DFT (r2SCAN) predicts that orthorhombic Ni2SnGe (Pbcm) has an energy above the convex hull of 16 meV atom⁻¹, a cohesive energy of 4.33 eV per atom, a DOS at the Fermi level of 0.49 per eV per atom, a bare Sommerfeld coefficient of 4.60 mJ/(mol K²), a ρ of 8.44 g/cm^3 and a formation energy per atom including spin-orbit coupling of -0.219 eV per atom.

DFT (r2SCAN) gives tetragonal AuInAl (P4/nmm) an energy above the convex hull of 22 meV atom⁻¹, a cohesive energy of 3.51 eV per atom, a DOS at the Fermi level of 0.28 per eV per atom, a bare Sommerfeld coefficient of 1.95 mJ/(mol K²), a ρ of 9.10 g/cm^3 and a formation energy per atom including spin-orbit coupling of -0.409 eV per atom.

DFT (r2SCAN) predicts that monoclinic Fe3Co4 (Cm) has an energy above the convex hull of 71 meV atom⁻¹, a cohesive energy of 4.82 eV per atom, a DOS at the Fermi level of 0.64 per eV per atom, a bare Sommerfeld coefficient of 10.64 mJ/(mol K²) and a ρ of 8.45 g/cm^3.

DFT (r2SCAN) gives tetragonal La2Rh3IrGe4 (P-4m2) an energy above the convex hull of 19 meV atom⁻¹, a cohesive energy of 5.61 eV per atom, a DOS at the Fermi level of 0.58 per eV per atom, a bare Sommerfeld coefficient of 13.7 mJ/(mol K²), a ρ of 9.54 g/cm^3 and a formation energy per atom including spin-orbit coupling of -0.920 eV per atom.

DFT (r2SCAN) predicts that monoclinic La4Ru2Zn3 (C2/m) has an energy above the convex hull of 80 meV atom⁻¹, a cohesive energy of 3.95 eV per atom, a DOS at the Fermi level of 0.71 per eV per atom, a bare Sommerfeld coefficient of 15.03 mJ/(mol K²) and a ρ of 7.10 g/cm^3.

DFT (r2SCAN) gives orthorhombic SrNiAl4 (Cmcm) an energy above the convex hull of 76 meV atom⁻¹, a cohesive energy of 3.83 eV per atom, a DOS at the Fermi level of 0.31 per eV per atom, a bare Sommerfeld coefficient of 4.44 mJ/(mol K²) and a ρ of 3.78 g/cm^3.

DFT (r2SCAN) gives orthorhombic VMoCoPt (Pmmm) an energy above the convex hull of 102 meV atom⁻¹, a cohesive energy of 5.41 eV per atom, a DOS at the Fermi level of 0.55 per eV per atom, a bare Sommerfeld coefficient of 5.16 mJ/(mol K²), a ρ of 12.32 g/cm^3 and a formation energy per atom including spin-orbit coupling of -0.240 eV per atom.

DFT (r2SCAN) gives Pd3Ag4Bi (I4/mmm) an energy above the convex hull of 91 meV atom⁻¹, a cohesive energy of 3.31 eV per atom, a DOS at the Fermi level of 0.35 per eV per atom, a bare Sommerfeld coefficient of 6.56 mJ/(mol K²), a ρ of 11.32 g/cm^3 and a formation energy per atom including spin-orbit coupling of -0.033 eV per atom.

DFT (r2SCAN) gives orthorhombic Zr3NiN (Cmcm) an energy above the convex hull of 0.0 meV atom⁻¹, a cohesive energy of 6.35 eV per atom, a DOS at the Fermi level of 0.47 per eV per atom, a bare Sommerfeld coefficient of 5.55 mJ/(mol K²) and a ρ of 7.12 g/cm^3.

DFT (r2SCAN) predicts that orthorhombic Sc3Cu4Sn4 (Immm) has an energy above the convex hull of 68 meV atom⁻¹, a cohesive energy of 4.13 eV per atom, a DOS at the Fermi level of 0.21 per eV per atom, a bare Sommerfeld coefficient of 5.4 mJ/(mol K²), a ρ of 6.92 g/cm^3 and a formation energy per atom including spin-orbit coupling of -0.429 eV per atom.

DFT (r2SCAN) gives BaAu2Zn2In (P-3m1) an energy above the convex hull of 70 meV atom⁻¹, a cohesive energy of 2.84 eV per atom, a DOS at the Fermi level of 0.41 per eV per atom, a bare Sommerfeld coefficient of 5.82 mJ/(mol K²), a ρ of 9.33 g/cm^3 and a formation energy per atom including spin-orbit coupling of -0.474 eV per atom.

DFT (r2SCAN) gives orthorhombic CaAgZn (Pnma) an energy above the convex hull of 0.0 meV atom⁻¹, a cohesive energy of 2.44 eV per atom, a DOS at the Fermi level of 0.55 per eV per atom, a bare Sommerfeld coefficient of 3.90 mJ/(mol K²) and a ρ of 5.42 g/cm^3.